DFT results

orthorhombic Zn5CuY6 (Cmmm) by r2SCAN meta-GGA → ⟨ε2^inter⟩ (800–2500 nm) 16
Nb3NiRu2 (Cmmm) by r2SCAN meta-GGA → ⟨ε2^inter⟩ (800–2500 nm) 58
tetragonal AuPd7Se2 (I4/mmm) by r2SCAN meta-GGA → ⟨ε2^inter⟩ (800–2500 nm) 39
Ni3Pt4Zn (I4/mmm) by r2SCAN meta-GGA → ⟨ε2^inter⟩ (800–2500 nm) 54
tetragonal Ga2CuCo (P4/mmm) by r2SCAN meta-GGA → ⟨ε2^inter⟩ (800–2500 nm) 28
orthorhombic Ru2CrNb3 (Cmmm) by r2SCAN meta-GGA → ⟨ε2^inter⟩ (800–2500 nm) 47
tetragonal AlPd2Zr2 (P4/mbm) by r2SCAN meta-GGA → ⟨ε2^inter⟩ (800–2500 nm) 37
rhombohedral ZnPt8Ba3 (R3m) by r2SCAN meta-GGA → ⟨ε2^inter⟩ (800–2500 nm) 24
rhombohedral Au6Mg12Ba (R-3m) by r2SCAN meta-GGA → ⟨ε2^inter⟩ (800–2500 nm) 47
tetragonal Ga3MgSr2Ge4 (P-4m2) by r2SCAN meta-GGA → ⟨ε2^inter⟩ (800–2500 nm) 17
Zr5S2 (C2/c) by r2SCAN meta-GGA → ⟨ε2^inter⟩ (800–2500 nm) 42
Zr5MnRu4 (P4/mmm) by r2SCAN meta-GGA → ⟨ε2^inter⟩ (800–2500 nm) 38
rhombohedral Sc2NTe (R-3m) by r2SCAN meta-GGA → ⟨ε2^inter⟩ (800–2500 nm) 8.4
GdRu2SiC (Cmcm) by r2SCAN meta-GGA → ⟨ε2^inter⟩ (800–2500 nm) 30
tetragonal Cu4Ta5Si4 (I4/m) by r2SCAN meta-GGA → ⟨ε2^inter⟩ (800–2500 nm) 36
MoRh2Cu (Pmmn) by r2SCAN meta-GGA → ⟨ε2^inter⟩ (800–2500 nm) 55